## As2S3 (R-3m)
r2SCAN and r2SCAN+rVV10 results
remark: has imaginary modes
high-frequency dielectric constant: 19.5
refractive index (RI): 4.41
Δn: 1.833
sub-bandgap reflectance: 0.398
electronic dipole polarizability: 20.9 Å³ per formula unit
frequency of the highest polar LO mode: 324 cm^-1
experimental value: As2S3 (amorphous, glass): refractive index = 2.3815 (at 10000 nm); As2S3 (orpiment, P21/c): size of the birefringence = 0.62 (at 589 nm); As2S3 (phase not stated): electronic permittivity = 7.5

## BiPtTe (P3m1)
r2SCAN+rVV10 results
average interband ε₂ between 800 and 2500 nm: 25

## CoNbO4 (I41md)
r2SCAN+U results
bulk elastic modulus: 237 GPa

## CaHfO3 (R-3), at 600 K
DFT-r2SCAN results
median phonon MFP for thermal transport: 34 nm
median group speed of heat-conducting phonon modes: 2.9 km/s
median phonon lifetime (heat-carrying modes): 9.6 ps